DFT results

Calculations on cubic Ru$_{2}$TiGe [Fm$\bar{3}$m, #225] with r2SCAN+SOC yield a cell volume of 220.3 Å³, a number of atoms in the cell of 16 and a volume per atom of 13.77 Å³.
Calculations on triclinic C$_{7}$H$_{8}$BBrO$_{3}$ [P$\bar{1}$, #2] with r2SCAN+rVV10 yield a cell volume of 413.6 Å³ and a number of atoms in the cell of 40.
With r2SCAN, we obtain for tetragonal Cu$_{4}$Hf$_{3}$ [I4/mmm, #139] a cell volume (Z = 2) of 221.9 Å³.
With r2SCAN+rVV10, we obtain for chalcopyrite AlCuTe$_{2}$ a cell volume of 432.3 Å³, a number of atoms in the cell of 16 and a volume per atom of 27.02 Å³.
With SevenNet-0 (machine-learned potential), we obtain for cubic TaC a cell volume (8 atoms) of 90.19 Å³ and a volume per atom of 11.27 Å³.
Calculations on cubic Ag$_{16}$Eu$_{6}$C [Im$\bar{3}$m, #229] with PBE+U yield a cell volume of 1036 Å³ and a number of formula units Z of 2.
With PET-MAD-S 1.6 (machine-learned potential), we obtain for InGa5Al2As8 [Cm] a cell volume of 753.3 Å³ and a number of formula units Z of 2.
Calculations on Fr2LiIr(CN)6 [Fm-3m] with r2SCAN+rVV10 yield a cell volume (64 atoms) of 1208 Å³.
With vdW-DF3-opt2, we obtain for Sn2GeS2Se4 [P3m1] a cell volume of 214.8 Å³, a number of atoms in the cell of 9 and a volume per atom of 23.87 Å³.
Calculations on NiAs-type TiS with LDA yield a cell volume (Z = 2) of 55.71 Å³.
With r2SCAN+U, we obtain for Ni$_{2}$SiO$_{4}$ olivine a cell volume (Z = 4) of 284.2 Å³ and a volume per atom of 10.15 Å³.
Calculations on tetragonal CuCaAs [I4$_{1}$md, #109] with r2SCAN yield a cell volume (12 atoms) of 242.3 Å³.
Calculations on Ba2PtNiO6 [Fm-3m] with PBEsol (remark: doubtful) yield a cell volume of 499.6 Å³ and a number of atoms in the cell of 40.
Calculations on SrPbSn2O6 [Pmm2] with PBE yield a cell volume of 140.3 Å³ and a number of atoms in the cell of 10.
Calculations on Ti3VO8 [Cm] with PET-OMat-S (machine-learned potential) yield a cell volume of 293.1 Å³ and a number of formula units Z of 2.
With r2SCAN+rVV10, we obtain for monoclinic IrPt$_{2}$O$_{6}$ [C2/m, #12] a cell volume (Z = 2) of 210.4 Å³.
Calculations on triclinic NbMnP$_{2}$O$_{6}$ [P$\bar{1}$, #2] with r2SCAN+U+rVV10 yield a cell volume (Z = 8) of 983.2 Å³.
Calculations on tetragonal GaIn$_{2}$AsP$_{2}$ [P4mm, #99] with PBE yield a cell volume of 130.7 Å³ and a number of formula units Z of 1.
With PET-MAD-S 1.6 (machine-learned potential), we obtain for orthorhombic AuIn$_{5}$Sb$_{6}$ [C222, #21] a cell volume (24 atoms) of 811.5 Å³ and a volume per atom of 33.81 Å³.
Calculations on rhombohedral WBiN$_{3}$ [R3c, #161] with PBEsol yield a cell volume (hexagonal axes, 30 atoms) of 385.3 Å³ and a volume per atom of 12.84 Å³.
With PBEsol, we obtain for trigonal Al$_{5}$Ga$_{3}$N$_{7}$As [P3m1, #156] a cell volume of 197.1 Å³, a number of formula units Z of 1 and a volume per atom of 12.32 Å³.
Calculations on rock salt TiC with r2SCAN yield a cell volume (Z = 4) of 81.35 Å³ and a volume per atom of 10.17 Å³.
Calculations on rhombohedral In$_{3}$ScB$_{3}$ [R3m, #160] with PBEsol yield a cell volume (hexagonal axes, 21 atoms) of 426.4 Å³ and a volume per atom of 20.30 Å³.
Calculations on orthorhombic Sc$_{2}$SeS$_{2}$ [Immm, #71] with r2SCAN+rVV10 yield a cell volume of 224.9 Å³ and a number of formula units Z of 2.